DFT results

crystal  symmetry  theory  result  expt.
tetragonal Y<sub>4</sub>Mg<sub>3</sub>Ni  P4/mmm, tetragonal  DFT (r2SCAN)  Curie temperature 31 K; mean field temperature 51 K; Curie Weiss temperature 51 K; magnon bandwidth 254 meV  -
tetragonal Hf<sub>2</sub>CrAl  P4/mmm, tetragonal  DFT (r2SCAN)  Curie temperature 285 K; mean field temperature 406 K; Curie Weiss temperature 406 K; magnon bandwidth 442 meV  -
NbVFe2  P4/mmm  DFT (r2SCAN)  Curie temperature 1120 K; mean field temperature 1590 K; Curie Weiss temperature -1690 K; magnon bandwidth 740 meV  -
paramontroseite VO<sub>2</sub>  -  r2SCAN+U  Curie temperature 98 K; mean field temperature 134 K; Curie Weiss temperature 134 K; magnon bandwidth 104 meV; spin wave stiffness 117 meV Å²; exchange stiffness 1.5 pJ/m  VO2 (P42/mnm): Curie-Weiss temperature -629 K (fit above the metal-insulator transition)
monoclinic SrMnO<sub>4</sub>  P2<sub>1</sub>/c, monoclinic  r2SCAN+U  Curie temperature 18 K; mean field temperature 28 K; Curie Weiss temperature 28 K; magnon bandwidth 23 meV; spin wave stiffness 44 meV Å²; exchange stiffness 0.21 pJ/m  -
tetragonal RhPd<sub>5</sub>  P4/mmm, tetragonal  DFT (r2SCAN)  Curie temperature 602 K; mean field temperature 1020 K; Curie Weiss temperature 896 K; magnon bandwidth 1070 meV  -
La2NiRuO6  P21/c  r2SCAN+U  Curie temperature 76 K; mean field temperature 103 K; Curie Weiss temperature -80 K; magnon bandwidth 38 meV  -
orthorhombic Sr<sub>3</sub>Y<sub>2</sub>BiCu<sub>3</sub>FeO<sub>12</sub>  Amm2, orthorhombic  DFT (r2SCAN)  Curie temperature 260 K; mean field temperature 564 K; magnon bandwidth 400 meV  -